First-principles data

[rev-vdW-DF2] Ti3SiGe4 [No. 215]: cell volume V (Z = 1) = 197.0 Å³
[PET-OMAD-S (machine-learned potential)] SrCaCd4As4 [C2/m]: cell volume V = 485.3 Å³, number of formula units Z = 2, volume per atom = 24.27 Å³
[r2SCAN meta-GGA] silver copper platinum oxide AgCu4Pt3O8 [No. 10]: cell volume V = 192.2 Å³, number of formula units Z = 1, volume per atom = 12.01 Å³
[r2SCAN meta-GGA] hafnium zirconium silicide HfZrSi [No. 189]: cell volume V = 173.8 Å³, number of atoms in the cell = 9, volume per atom = 19.31 Å³